GaSb (#166) by PET-OMAD-S (machine-learned potential) -> entropy (298.15 K) 80.18 J/(mol K); vs observed: GaSb (F-43m): standard entropy 76.1 J/(mol K) (298 K)
Ir2Rh (P-3m1), (0001) surface, 13.2 Å film by PBEsol+DMFT -> electronic specific-heat coefficient γ 11.241 mJ/(mol K²)
WRuNi2Ge2 (P4mm) by PBEsol+DMFT -> electronic specific-heat coefficient γ 22.992 mJ/(mol K²)
GaLa6Mg5 (#65) by r²SCAN -> ΔE_hull 19 meV per atom, cohesive energy 3.12 eV per atom, density of states at the Fermi energy 0.97 per eV per atom, unrenormalized Sommerfeld coefficient γ0 27.5 mJ/(mol K²), density ρ 4.64 g/cc
AgHf4Pd (#123) by r²SCAN -> ΔE_hull 2 meV per atom, cohesive energy 5.71 eV per atom, density of states at the Fermi energy 0.60 per eV per atom, unrenormalized Sommerfeld coefficient γ0 8.46 mJ/(mol K²), density ρ 12.93 g/cc, energy of formation including the spin-orbit interaction -0.308 eV per atom
FeRhZr2 (#225) by r²SCAN -> ΔE_hull 74 meV per atom, cohesive energy 5.81 eV per atom, density of states at the Fermi energy 0.47 per eV per atom, unrenormalized Sommerfeld coefficient γ0 4.40 mJ/(mol K²), density ρ 8.25 g/cc
In5Ti2 (#127) by r²SCAN -> S_vib at 50 K 33.6 J/(mol K), S_vib at 100 K 102.9 J/(mol K), S_vib at 200 K 204.4 J/(mol K), S_vib at 298 K 270.2 J/(mol K), S_vib at 600 K 389.2 J/(mol K), S_vib at 1000 K 478.1 J/(mol K)
C2CaCdN4 (#166), temperature: 300 by PET-OMAD, anharmonic (SCPH), at 300 K, on a structure that the potential relaxed and DFT didn't -> equilibrium volume at 300 K (SCPH, MLIP) 13.82 Å3/atom, vibrational entropy at 300 K from SCPH with a machine-learning potential 156.8 J/(mol K)